Calculated properties

At the DFT (r2SCAN) level, orthorhombic CaPd₂Zn₅ [Immm, no. 71] shows a calculated band-gap energy of 0.00 eV.
At the r2SCAN+U level, rhombohedral Ce₆AmO₁₂ [R-3, no. 148] shows a number of electrons in occupied 5f states per Am atom of 6.1, a centroid of the occupied Am 5f PDOS (E_F = 0) of -1.18 eV, a number of electrons in occupied 2p states per O atom of 4.7 and a centroid of the occupied O 2p PDOS (E_F = 0) of -3.79 eV.
According to DFT (r2SCAN), the (11-22) facet of trigonal Ta₁₀Ge₆Si [P-31m, no. 162] has an E_surf of 1.95 J/m².
According to DFT (r2SCAN), rhombohedral CsHf₂Zr₂N₅ [R-3m, no. 166] has a calculated band-gap energy of 0.00 eV.
At the DFT (r2SCAN) level, monoclinic La₂Ir₂In [C2/c, no. 15] shows an EFG tensor eigenvalue V_zz for La of 11.3 ×10²¹ V/m², a η_Q(La) of 0.81, a magnitude of C_Q(La) of 56.1 MHz, a highest-frequency La NQR line of 11.2 MHz, an EFG tensor eigenvalue V_zz for In of -7.25 ×10²¹ V/m² and a η_Q(In) of 0.53.
According to DFT (r2SCAN), trigonal Ca₃Mn₂Cu₂Sb₄ [P-3m1, no. 164] has a Cu–Sb nearest-neighbor distance of 2.58 angstrom, a Mn–Sb nearest-neighbor distance of 2.72 angstrom and a Ca–Sb nearest-neighbor distance of 3.21 angstrom.
At the hybrid DFT (HSE06) level, monoclinic Ag₃Ni₂PtO₆ [C2/m, no. 12] shows a largest unsigned sphere-projected magnetic moment among nickel sites of 1.57 μ_B.
At the r2SCAN+rVV10 with HSE06 band edges level, Cc Cu2GeS3(010) on F-43m CuCl(110) shows a band offset VBM(film) − VBM(substrate) of 0.45 eV and a band offset CBM(film) − CBM(substrate) of -0.68 eV.
According to DFT (r2SCAN), tetragonal Sc₂Rh₅GaB₂ [P4/mbm, no. 127] has a reflectivity at 450 nm of 44 %, a reflectivity at 550 nm of 49 %, a reflectivity at 633 nm of 49 % and a reflectivity at 650 nm of 50 %.
At the r2SCAN+U level, Cu5Mn2(PO4)4(OH)2 [P-1] shows an energy above the hull (EAH) of 2 meV/atom and a crystal density of 4.26 g/cm3.
According to DFT (r2SCAN), monoclinic AmTiO₃Cl [C2/m, no. 12] has a saturation magnetization of 0.74 T.
At the DFT (r2SCAN) level, monoclinic Na₂AuCuSe₂ [C2/m, no. 12] shows a CBM effective mass of 0.32 m_e.